Calculated properties

Task: estimate the HSE06 result for Ba2 Cu2 La2 S4 Se1 Te1 [Amm2].
Answer: volume of the unit cell (24 atoms) 679.7 Å³

Task: estimate the r²SCAN result for I1 Ni2 Pr2 [P6₃/mmc].
Answer: volume of the unit cell (10 atoms) 254.3 Å³

Task: estimate the PBE+D4 result for Ba2 Be1 N2 [I4/mmm].
Answer: volume of the unit cell (10 atoms) 201.1 Å³

Task: estimate the PET-OMat-S (machine-learned potential) result for Be3 Cd1 Te4 [Pmm2].
Answer: volume of the unit cell 205.4 Å³, number of atoms in the cell 8 and volume per atom 25.68 Å³

Q: What does r²SCAN+rVV10 give for Al1 Se2 Zn1 [P3̄m1]?
A: The volume of the unit cell is 190.6 Å³ and the number of formula units Z is 2.

Task: estimate the r²SCAN result for Cu1 Li2 O4 Ta1 [C2/c].
Answer: volume of the unit cell 675.2 Å³, number of atoms in the cell 64 and volume per atom 10.55 Å³

Q: What does TM give for Al1 Ta5 [Cmmm]?
A: The volume of the unit cell is 209.9 Å³ and the number of formula units Z is 2.

Q: What does r²SCAN give for Ce1 Gd1 O2 S1 [P3m1]?
A: The volume of the unit cell is 90.45 Å³ and the number of atoms in the cell is 5.

Task: estimate the r²SCAN+D4 result for Cu2 Hf1 Te4 Zn1 [P4̄2m].
Answer: volume of the unit cell (Z = 1) 225.8 Å³ and volume per atom 28.23 Å³

Task: estimate the GGA-PBE result for Ir1 Pt1 Tm1 [Imma].
Answer: volume of the unit cell (12 atoms) 217.9 Å³ and volume per atom 18.16 Å³

Task: estimate the r²SCAN+rVV10 result for Ca1 Er1 Te2 [R3̄m].
Answer: volume of the unit cell (hexagonal axes, Z = 3) 354.4 Å³

Task: estimate the r²SCAN+rVV10 result for SrZn2Br6 [C2/c].
Answer: volume of the unit cell 1141 Å³ and number of formula units Z 4

Task: estimate the SevenNet-0 (machine-learned potential) result for Cd1 Hg2 S4 Zn1 [I4̄2m].
Answer: volume of the unit cell (16 atoms) 401.1 Å³

Q: What does r²SCAN give for Ag1 Al1 Pt1 W1 [F4̄3m]?
A: The volume of the unit cell (Z = 4) is 246.8 Å³.

Q: What does r²SCAN give for Be1 Co16 Fe7 P1 Sn7 [I4mm]?
A: The volume of the unit cell is 817.9 Å³ and the number of atoms in the cell is 64.

Task: estimate the r²SCAN+SOC result for BaSrMg4Au2Ag2 [Amm2].
Answer: volume of the unit cell (20 atoms) 498.5 Å³